Compound; Space group; Theory; Remark; Result
LuPt2In; Fm-3m; DFT-r2SCAN; -; net moment m per formula unit 0.00 μ_B
BeGeLi5Si; P-6m2, no. 187; DFT-r2SCAN; -; magnetic moment 0.00 μB/formula unit
KBa2IO6; P21/c; DFT-r2SCAN; -; total magnetic moment per formula unit 0.00 μB
Al8Fe3Mn; P4/mmm, no. 123; DFT-r2SCAN; the magnetic order is undecided; net moment 2.36 μB/formula unit
CdInLi; Pmma, no. 51; DFT-r2SCAN; -; total magnetic moment per formula unit 0.00 μB
Li3ScBr6; C2; DFT-HSE06; -; total spin moment per formula unit 0.00 μB
CoLu6O24V5; Imm2, no. 44; r2SCAN+U; -; magnetic moment 0.00 μB per formula unit
BH6Na3; Cc, no. 9; DFT-r2SCAN; -; magnetic moment 0.00 μB/formula unit
Br7KMo2; Pmmn, no. 59; r2SCAN+rVV10; -; total magnetic moment 0.00 μB per formula unit
AuK2Se6U2; C2/m, no. 12; r2SCAN+rVV10; -; magnetic moment per formula unit 0.00 μB
Cr3O4Sr; Pm-3n, no. 223; DFT-r2SCAN; -; magnetic moment 0.00 μB/formula unit
AuGa2Te4; I4/m, no. 87; DFT-r2SCAN; -; total magnetic moment per formula unit 0.00 μB
Co3Cr; R-3m, no. 166; DFT-PBE; another spin order may be lower; net moment 3.71 μB/formula unit
rutile GeO2; P42/mnm; SCAN; -; magnetic moment 0.00 μB/formula unit
MnFe2Au; P4/nmm; DFT-r2SCAN; -; net moment per formula unit 0.00 μB
GeHfRh2; I4/mmm, no. 139; DFT-r2SCAN; -; total spin moment 0.00 μB/formula unit
MgMnO3; R-3; DFT-PBE; -; net moment 0.00 μB/formula unit
Al2Mg2MnS6; C2/m, no. 12; BEEF-vdW; another spin order may be lower; net moment per formula unit 5.00 μB
GdMgPt2Sc2; C2/m, no. 12; DFT-PBEsol; another spin order may be lower; total spin moment per formula unit 7.24 μB
MnPtTe4; P2/m, no. 10; N12; not the ground state; total spin moment 2.82 μB/formula unit
Al4LaSb5; P3m1, no. 156; DFT-r2SCAN; -; total spin moment per formula unit 0.00 μB
Ca2MnNiO6; R3, no. 146; r2SCAN+U; the magnetic order is undecided; net magnetic moment 3.0 μB/formula unit
ScTaS4; P2/m; vdW-DF3-opt2; -; magnetic moment 0.00 μB per formula unit
Ba5Ca5Sr; P-6m2, no. 187; DFT-r2SCAN; -; magnetic moment 0.00 μB/formula unit